Calculated properties

When SnTa2O6 (C2/c) is calculated with DFT-r2SCAN, the CV at 50 K is 32.4 J/(mol K), the CV at 100 K is 78.3 J/(mol K), the CV at 200 K is 141.3 J/(mol K), the CV at 298 K is 173.7 J/(mol K), the CV at 600 K is 207.9 J/(mol K) and the CV at 1000 K is 217.8 J/(mol K).